1. Ca3HfO9Si2 (space group P21/c): r2SCAN average Bader charge of Ca 1.63 e, average Bader charge of Hf 2.72 e, average Bader charge of Si 3.31 e, average Bader charge of O -1.58 e
2. C5H6AuCl2N11 (space group P-1): r2SCAN+rVV10 average Bader charge of Au 0.93 e, average Bader charge of C 0.56 e, average Bader charge of N -0.37 e, average Bader charge of H 0.09 e, average Bader charge of Cl -0.13 e
3. CsPtTe3Y (space group P21/m): r2SCAN+rVV10 average Bader charge of Cs 0.77 e, average Bader charge of Y 1.82 e, average Bader charge of Pt -0.68 e, average Bader charge of Te -0.64 e
4. SrRhAtO6 (space group P312): r2SCAN average Bader charge of Sr 1.71 e, average Bader charge of Rh 1.62 e, average Bader charge of At 3.00 e, average Bader charge of O -1.06 e